Computed values

orthorhombic PdRh₃Sb₂ (Pmc2₁) was studied in r2SCAN, where its interband ε2 (3 eV) equals 13 and its interband ε2 (5 eV) equals 8.1.

Within r2SCAN, tetragonal AgIn₄Sr₅ (P4/mmm) is found to have an interband ε2 (0.5 eV) of 47, an interband ε2 (0.75 eV) of 28, an interband ε2 (1 eV) of 17, an interband ε2 (1.25 eV) of 17, an interband ε2 (1.5 eV) of 14 and an interband ε2 (2 eV) of 8.6.

tetragonal NiPdZn₂ (P4/mmm) was studied in r2SCAN, where its interband ε2 (3 eV) equals 9.5 and its interband ε2 (5 eV) equals 8.8.

rhombohedral Pt₃Te₈ (R3̄) was studied in r²SCAN+rVV10, where its interband ε2 (0.5 eV) equals 118, its interband ε2 (0.75 eV) equals 51, its interband ε2 (1 eV) equals 34, its interband ε2 (1.25 eV) equals 28, its interband ε2 (1.5 eV) equals 24 and its interband ε2 (2 eV) equals 18.

trigonal AgF₆Ni₃O₂ (P3̄m1) was studied in r²SCAN+U, where its interband ε2 (3 eV) equals 0.52 and its interband ε2 (5 eV) equals 1.4.

Within r2SCAN, Sr4Pt3Ge (Pmm2) is found to have an interband ε2 (0.5 eV) of 21, an interband ε2 (0.75 eV) of 18, an interband ε2 (1 eV) of 16, an interband ε2 (1.25 eV) of 13, an interband ε2 (1.5 eV) of 14 and an interband ε2 (2 eV) of 10.

tetragonal HfNbRu₂ (P4/mmm) was studied in r2SCAN, where its interband ε2 (3 eV) equals 23 and its interband ε2 (5 eV) equals 15.

Within r2SCAN, orthorhombic In₂RhS₄ (Imma) is found to have an interband ε2 (0.5 eV) of 12, an interband ε2 (0.75 eV) of 6.8, an interband ε2 (1 eV) of 9.5, an interband ε2 (1.25 eV) of 9.3, an interband ε2 (1.5 eV) of 4.4 and an interband ε2 (2 eV) of 3.3.

monoclinic MgRh₂Zn₆ (C2/m) was studied in r2SCAN, where its interband ε2 (0.5 eV) equals 75, its interband ε2 (0.75 eV) equals 44, its interband ε2 (1 eV) equals 29, its interband ε2 (1.25 eV) equals 23, its interband ε2 (1.5 eV) equals 18 and its interband ε2 (2 eV) equals 15.

rhombohedral SSe₃Te₃Y₈ (R3̄m) was studied in r²SCAN+rVV10, where its interband ε2 (3 eV) equals 4.2 and its interband ε2 (5 eV) equals 5.1.

orthorhombic GaGeNi₄ (Pmc2₁) was studied in r2SCAN, where its interband ε2 (3 eV) equals 9.2 and its interband ε2 (5 eV) equals 10.

tetragonal AgLa₂Pt₃Zn₄ (P4̄m2) was studied in r2SCAN, where its interband ε2 (0.5 eV) equals 87, its interband ε2 (0.75 eV) equals 63, its interband ε2 (1 eV) equals 37, its interband ε2 (1.25 eV) equals 24, its interband ε2 (1.5 eV) equals 21 and its interband ε2 (2 eV) equals 12.

Within r2SCAN, MgIn2Ga6 (P6/mmm) is found to have an interband ε2 (0.5 eV) of 98, an interband ε2 (0.75 eV) of 70, an interband ε2 (1 eV) of 47, an interband ε2 (1.25 eV) of 38, an interband ε2 (1.5 eV) of 37 and an interband ε2 (2 eV) of 37.

Within r2SCAN, Mg4RhCu (I422) is found to have an interband ε2 (3 eV) of 9.6 and an interband ε2 (5 eV) of 3.4.

Within r2SCAN, orthorhombic AlNi₈Si₂ (Immm) is found to have an interband ε2 (3 eV) of 8.1 and an interband ε2 (5 eV) of 7.4.

Within r2SCAN, Y2Pt5Cu2Zn (P4/mbm) is found to have an interband ε2 (3 eV) of 12 and an interband ε2 (5 eV) of 6.9.